Task: estimate the r²SCAN result for La4Rh7P6 (Im-3m, #229).
Answer: wavelength (dip in reflectance) 450 nm and reflectance (dip in reflectance) 35 %

Task: estimate the r²SCAN result for Ba3In4Sn4 (Immm).
Answer: wavelength (dip in reflectance) 540 nm and reflectance (dip in reflectance) 54 %

Task: estimate the r²SCAN result for Mg2IrAl3 (P63/mmc, #194).
Answer: wavelength (dip in reflectance) 630 nm and reflectance (dip in reflectance) 47 %

Task: estimate the r²SCAN result for Ba4Al3Ge5 (P-6m2).
Answer: wavelength (dip in reflectance) 690 nm and reflectance (dip in reflectance) 34 %